## Y2LiSi2 [P4/mbm, No. 127]
PET-OMAD-S (machine-learned potential) results
unit cell volume: 207.8 Å³
number of formula units Z: 2

## Mg2RhIn [P4/mmm, No. 123]
DFT (r2SCAN) results
unit cell volume (4 atoms): 73.32 Å³
volume per atom: 18.33 Å³

## Ba2HgO3 [R-3m, No. 166]
hybrid DFT (HSE06) results
unit cell volume (hexagonal axes, 18 atoms): 408.2 Å³

## D023 Pd3In
DFT-PBEsol results
unit cell volume (Z = 4): 250.0 Å³

## fluorite-type strontium chloride [Fm-3m, No. 225]
RPBE results
unit cell volume: 374.2 Å³
number of formula units Z: 4

## potassium triniobate [P21/m, No. 11]
r²SCAN+rVV10 results
unit cell volume: 367.2 Å³
number of formula units Z: 2
volume per atom: 15.30 Å³

## Ba2Pb(OH)6 [R-3]
r²SCAN+rVV10 results
unit cell volume (hexagonal axes, Z = 3): 542.2 Å³

## delafossite PdCoO2 [R-3m]
DFT-PBE results
unit cell volume (hexagonal axes, Z = 3): 126.6 Å³

## CaPtGa2O5 [P21/m]
DFT (r2SCAN) results
unit cell volume: 213.3 Å³
number of atoms in the cell: 18

## NbPt2 [Immm, No. 71]
optB86b-vdW results
unit cell volume: 95.58 Å³
number of atoms in the cell: 6
volume per atom: 15.93 Å³

## Ta9O21(PO4) [I-4, No. 82]
hybrid DFT (HSE06) results
unit cell volume: 932.4 Å³
number of formula units Z: 2

## strontium digermanide [P-3m1, No. 164]
AM05 results
unit cell volume: 74.46 Å³
number of formula units Z: 1
volume per atom: 24.82 Å³

## LiFeSSe [P3m1, No. 156]
DFT (LDA) results
unit cell volume (4 atoms): 68.30 Å³
volume per atom: 17.07 Å³

## Ti3Ru4Al [R-3m]
PET-MAD-S 1.6 (machine-learned potential) results
unit cell volume (hexagonal axes): 341.4 Å³
number of atoms in the cell: 24

## MnAu2 [I4/mmm, No. 139]
MACE-MPA-0 (machine-learned potential) results
unit cell volume: 103.5 Å³
number of formula units Z: 2

## HfTiMoNi [P4mm, No. 99]
DFT (r2SCAN) results
unit cell volume (Z = 1): 63.24 Å³
volume per atom: 15.81 Å³

## W2IrPt [Pmmm]
OFR2 results
unit cell volume (Z = 1): 59.86 Å³

## Ni8Ge2Si [Immm, No. 71]
DFT (r2SCAN) results
unit cell volume (Z = 2): 249.5 Å³

## scrutinyite (lead dioxide)
r²SCANh results
unit cell volume (12 atoms): 161.8 Å³

## CoPdCu2N [P4/mmm, No. 123]
DFT (r2SCAN) results
unit cell volume: 56.43 Å³
number of formula units Z: 1

## Pu11Ru4Sn9 [Cmmm, No. 65]
DFT (r2SCAN) results
unit cell volume (Z = 2): 1170 Å³

## potassium tetrafluoroferrate(III) [R-3m, No. 166]
DFT (r2SCAN) results
unit cell volume (hexagonal axes): 850.0 Å³
number of formula units Z: 9

## Sn7S3SeTe3 [R3m, No. 160]
SevenNet-0 (machine-learned potential) results
unit cell volume (hexagonal axes, 42 atoms): 1221 Å³

## Ca2Ni7AlP3 [I-4m2, No. 119]
DFT (r2SCAN) results
unit cell volume (Z = 2): 355.9 Å³
volume per atom: 13.69 Å³

## Tl3BiSe3 [R3m]
PET-OMAD-S (machine-learned potential) results
unit cell volume (hexagonal axes): 615.1 Å³
number of atoms in the cell: 21
volume per atom: 29.29 Å³

## Cu3AgSn2S4Se2 [P1, No. 1]
PET-OMat-S (machine-learned potential) results
unit cell volume (Z = 1): 271.5 Å³
volume per atom: 22.62 Å³

## YCoC [P42/mmc, No. 131]
DFT (r2SCAN) results
unit cell volume (Z = 2): 91.62 Å³

## ScMgCu2 [P63/mmc, No. 194]
DFT (r2SCAN) results
unit cell volume: 132.3 Å³
number of atoms in the cell: 8
volume per atom: 16.54 Å³

## BiTeSe3 [P21/m, No. 11]
r²SCAN+rVV10 results
unit cell volume (Z = 2): 311.2 Å³

## CsSnIBr2 perovskite [P4/mmm, No. 123]
DFT (r2SCAN) results
unit cell volume (Z = 1): 213.9 Å³

## Cs3K2InCl6 [C2/m, No. 12]
r²SCAN+rVV10 results
unit cell volume (24 atoms): 856.6 Å³

## diamond-cubic germanium [Fd-3m, No. 227]
DFT (LDA) results
unit cell volume (8 atoms): 177.7 Å³